## ε-titanium dihydride
DFT-r2SCAN results
resistivity at 300 K of a square wire 8 nm wide in r2SCAN: 38.5 μΩ cm

## Mo2Be2C3 (space group P6_3/mmc, #194)
DFT-r2SCAN results
volume: 8.7 Å³ per atom

## Mn5Cl8 (space group C2/m, #12)
r2SCAN+U+rVV10 results
largest atomic moment: 4.48 μB
magnetisation: 0.00 T
lead of parallel spins over the best other order: -60 meV per magnetic atom

## diamond-cubic Ge (space group Fd-3m), (001) surface, 5.8 Å film, hydrogen-capped
DFT-PBE results
distance between the film's outermost nuclei other than H: 4.208 Å
shortest distance between two atoms other than H: 2.467 Å

## YRhIr (space group Cmcm, #63), no spin
DFT-r2SCAN results
shear modulus: 70 GPa
Young's modulus: 188 GPa

## La2BiO4Br (space group P4mm)
DFT-r2SCAN results
largest coupling of a longitudinal thickness vibration: 3.1 %
largest longitudinal piezoelectric strain coefficient: 12.1 pC/N
largest longitudinal piezoelectric stress coefficient: 0.44 C/m²
largest longitudinal piezoelectric voltage coefficient: 86.0 mV m/N
hydrostatic piezoelectric coefficient: 6.4 pC/N
largest piezoelectric shear coefficient: 27.2 pC/N

## IrReAs2Te2 (space group P21)
r2SCAN+rVV10 results
density: 10.71 g/cm³
energy above competing phases: 184 meV/atom
cohesive energy: 4.63 eV/atom

## GeSiO4 (space group Cmmm), on the lattice of SnSiO4
DFT-r2SCAN results
calculated band gap: 1.87 eV